formula & symmetry & system & theory & result \\
\hline
β-MnNi & - & (110) surface plane & the study of adsorption in BEEF-vdW (on RPBE's structures) & spread of the adsorption energy of O over BEEF-vdW's ensemble 0.24 eV \\
FeAl3 & P42/mnm & (111) surface & the study of adsorption in BEEF-vdW (on RPBE's structures) & spread of the adsorption energy of O over BEEF-vdW's ensemble 0.35 eV; spread of the adsorption energy of N over BEEF-vdW's ensemble 0.40 eV; spread of the adsorption energy of N less that of O over BEEF-vdW's ensemble 0.20 eV \\